At the r2SCAN with HSE06 band edges level, the point defect Vac$_\text{O}$ in Sr$_3$Ge$_2$B$_6$O$_{16}$ (space group P$\bar{1}$, triclinic) (Wyckoff site 2i, x = 0.33, y = 0.93, z = 0.2) (remark: further charges may be stable) shows a zero phonon line (hole capture at charge 0) of 3.74 eV, a relaxation energy (hole capture at charge 0) of 2.63 eV, a mean phonon energy (hole capture at charge 0) of 81 meV and a classical barrier to nonradiative capture (hole capture at charge 0) of 0.12 eV.
At the HSE06 level, SrRu$_2$GeAs (space group I4mm, tetragonal) (ε$_{biax}$ = +3% in the (001) plane, all other strains zero) shows a lowest optical phonon at the zone centre (negative if imaginary) of 102.8 cm⁻¹.
According to r2SCAN, Fe$_2$Co$_3$ (space group R$\bar{3}$m, rhombohedral) has a unscreened plasma energy of free electrons of 7.33 eV, a lowest plasmon of 8.79 eV, a plasmonic quality −ε1/ε2 at 633 nm of 0.12, a sunlight absorbed by an opaque piece of 35 %, a daylight through a 10 nm film of 29 % and a width of hyperbolic range of 0.00 eV.
At the r2SCAN+rVV10 level, AlTe (space group R$\bar{3}$m, rhombohedral) shows an electrons per atom (filled shells, Al 3p) of 1.9, an electrons per atom (filled shells, Te 5s) of 1.7, a band centre from the valence band top (filled shells, Te 5s) of -11.63 eV, an electrons per atom (filled shells, Te 5p) of 4.3 and a band centre from the valence band top (filled shells, Te 5p) of -3.14 eV.
According to r2SCAN + spin-orbit coupling, CsScSiS$_4$ (space group P2$_1$/m, monoclinic) has a valence spin splitting of 0.00 meV, a valence spin splitting coefficient α of 0.00 eV Å, a conduction spin splitting of 0.00 meV and a conduction spin splitting coefficient α of 0.00 eV Å.
At the r2SCAN level, Tl$_2$Cr$_2$VSe$_6$ (space group C2/m, monoclinic) shows a states at the Fermi level of 0.29 per eV per atom.
At the MACE-MPA-0 (machine-learned potential) level, HfZrPd$_{12}$In$_2$ (space group I4/mmm, tetragonal) shows a bulk modulus of 155 GPa.
According to r2SCAN, LaIr$_4$Sn$_6$ (space group I$\bar{4}$2m, tetragonal) has an interband ε2 (0.5 eV) of 11, an interband ε2 (0.75 eV) of 12, an interband ε2 (1 eV) of 15, an interband ε2 (1.25 eV) of 9.4, an interband ε2 (1.5 eV) of 7.9 and an interband ε2 (2 eV) of 12.